1. Ti₂AgB₂ (space group Cmmm): HSE formation energy -0.62 eV atom⁻¹
2. Tl₂MnSnS₄ (space group I4̄2m): LDA (remark: doubtful: it includes the strain energy of another functional's geometry) formation energy -0.45 eV atom⁻¹
3. BeHg₃Te₂S₂ (space group Amm2): LDA formation energy -0.20 eV atom⁻¹
4. PbCu₂O₂ (space group C2/c): HSEsol formation energy -0.74 eV atom⁻¹
5. Th₂C₂S (space group C2/c): r²SCAN formation energy -1.18 eV atom⁻¹
6. wolframite-type MgWO4 (space group P2/c): r²SCAN formation energy -2.67 eV atom⁻¹; vs observed: formation enthalpy = -1518 kJ/mol, or -2.622 eV/atom
7. Sb₂As₂Te₃ (space group Pm): rev-vdW-DF2 formation energy -0.03 eV atom⁻¹
8. Ba₈Ta₇O₂₄ (space group P3m1): r²SCAN formation energy -3.22 eV atom⁻¹